Simulation summary

We ran r2SCAN+rVV10 on C16H19NO2S (P-1, triclinic) and found that its nearest neighbours (H–N) is 1.02 Å, its nearest neighbours (C–H) is 1.08 Å, its nearest neighbours (C–C) is 1.38 Å and its nearest neighbours (O–S) is 1.44 Å.

We ran r2SCAN+rVV10 on an isolated sheet of Bi2Pb2S5 (two layers, turned 180°, S over a deeper S) and found that its binding energy of the two layers is 0.281 J/m².

When orthorhombic BeSiN2 (Pna21, orthorhombic) is calculated with r2SCAN, the band edge's slope at 300 K (conduction edge at a fixed lattice) is -0.14 meV/K, the band edge's zero point shift (conduction edge at a fixed lattice) is -210 meV and the band edge's shift at 300 K (conduction edge at a fixed lattice) is -225 meV.

We ran r2SCAN on a (001) slab of Al2Co3Si (P4/mmm, tetragonal) (half a plane of Si termination above Co) and found that its moment within spheres of topmost atoms (Co) is 0.03 μB.